Crystal, Space group, Case, Theory, Remark, Formation energy with Fermi level in mid gap [eV]
ClErMoO₄, C2/m, "zirconium replacing erbium, in the growth that favours it most", r²SCAN with HSE06 band edges, further charges may be stable, 0.26
ordered AgGa₀.₅Al₀.₅O₂, P3̄m1, "nitrogen replacing oxygen, site 2d at 1/3 2/3 0.08, in equilibrium with the phases into which the crystal would decompose", r²SCAN with HSE06 band edges, further charges may be stable, 4.56
HgBeS2, I-42d, "F on S's site, in the growth that favours it most", r²SCAN with HSE06 band edges, -, 1.26
cubic barium difluoride, Fm3̄m, "oxygen replacing fluorine, in the growth that favours it most", r²SCAN with HSE06 band edges, -, 1.27
Sc2CF2, P-3m1, "F vacancy, in the growth that favours it most", r²SCAN+rVV10 with HSE06 band edges, -, -0.09
Cu₂MgS₄Ti, I4̄2m, "vacant copper site, in the growth that favours it most", r²SCAN with HSE06 band edges, -, 0.53
ZnAu2F8, P21/c, "interstitial H, in the growth that favours it most", r²SCAN with HSE06 band edges, -, 0.96
KH, Fm-3m, "interstitial K, in equilibrium with the phases into which the crystal would decompose", r²SCAN with HSE06 band edges, -, 1.15
Ag₂SeO₃ (silver(I) selenite), P2₁/c, "fluorine replacing oxygen, site 4e at 0.31 0.22 0.81, in equilibrium with the phases into which the crystal would decompose", r²SCAN with HSE06 band edges, -, 0.78
diamond-cubic germanium, -, "substitutional sulfur, in the growth that favours it most", r²SCAN with HSE06 band edges, further charges may be stable, 2.14
ordered AlSb₀.₁₂₅As₀.₈₇₅, F4̄3m, "silicon replacing aluminum, site 16e at 0.13 0.13 0.13, in the growth that favours it most", r²SCAN with HSE06 band edges, -, 0.56
As₄Cd₂Si, Pnma, "sulfur replacing arsenic, site 4c at 0.1 0.25 0.96, in the growth that favours it most", r²SCAN with HSE06 band edges, further charges may be stable, 0.98
distorted perovskite strontium hafnium sulfide, -, "nitrogen replacing sulfur, site 4c at 0.48 0.25 0.59, in the growth that favours it most", r²SCAN with HSE06 band edges, -, 1.60
Ba₃P₃Sn, P2₁/c, "nitrogen replacing phosphorus, site 4e at 0.34 0.03 0.08, in the growth that favours it most", r²SCAN+rVV10 with HSE06 band edges, further charges may be stable, 1.88
B₁₃C₂Li, Imma, "aluminum replacing carbon, in the growth that favours it most", r²SCAN with HSE06 band edges, -, 3.04
AlCuSe₄Zn₂, I4̄2m, "nitrogen replacing selenium, in the growth that favours it most", r²SCAN with HSE06 band edges, further charges may be stable, 2.28